DFT results

Formula & Symmetry & Case & Method & Remark & Result & expt. \\
\hline
Sr3Ti2VN6 & P4/nmm & double counting: fixed, bands: pbesol, kelvin: 600 & PBEsol+DMFT at 600 K with a fixed double counting, paramagnetic & - & E$_g$ (DMFT, paramagnetic) 0.0 eV; DMFT mass renormalization 3.42; DMFT electronic specific heat coefficient per formula unit 30.5 mJ/(mol K²); largest screened local moment along one axis from paramagnetic DMFT 0.83 Bohr magnetons; largest DMFT instantaneous on-site magnetic moment (z component) 1.71 Bohr magnetons & - \\
ordered Cs$_{0.6}$Li$_{0.4}$Br & Cm & point defect $\mathrm{Se_{Br}}$ (3-fold site), 1 out of 15 & GW (G0W0 from r2SCAN) & - & calculated gap between the highest occupied and lowest unoccupied levels 2.755 eV & - \\
Y3Ru3Zn8 & Immm & - & r2SCAN & - & modulus of rigidity 45.9 GPa; Young's modulus of elasticity 120 GPa; Poisson ratio (ν) 0.30; crystallographic density D$_x$ 7.55 g/cm³; B 102 GPa; universal anisotropy 0.20 & - \\
F$_2$O$_2$SbY & P$\bar{4}$m2 & - & PBEsol & - & lowest zone-centre optic mode frequency (negative when imaginary) -86.86 cm^-1; onset energy of strong light absorption (abs. coeff. 10/μm) 3.235 eV; power reflection coefficient at 589 nm 18.82 %; refractive index at 589 nm 2.533; extinction coefficient at 589 nm 0.000; refractive index at 193 nm 2.377 & - \\
WO3 & Pm-3m & Re substituting for W, 1 in 8 & LDA & doubtful: it includes the strain energy of another functional's geometry & substitutional energy 1.46 eV & - \\
2H delafossite AgAlO$_2$ & - & sheared by +1.12% between the [11$\bar{2}$0] and [0001] axes & DSH & - & calculated E$_g$ 3.34 eV & unstrained AgAlO2 (orthorhombic β, Pna21): band gap = 2.95 eV \\
amorphous Fe66B34 & - & - & r2SCAN & a learned potential made the glass & harmonic c$_V$ at 100 K 0.221 J/(g K); harmonic c$_V$ at 150 K 0.334 J/(g K); harmonic c$_V$ at 200 K 0.411 J/(g K); harmonic c$_V$ at 250 K 0.463 J/(g K); harmonic c$_V$ at room temperature 0.499 J/(g K); harmonic c$_V$ at 400 K 0.542 J/(g K) & - \\
Cs$_3$Cu$_2$I$_2$NbTe$_4$ & I$\bar{4}$2m & - & r2SCAN & - & crystallographic density D$_x$ 3.95 g/cm³; energy above the lowest-energy combination of other phases 111 meV per atom; atomisation energy per atom 3.21 eV per atom & - \\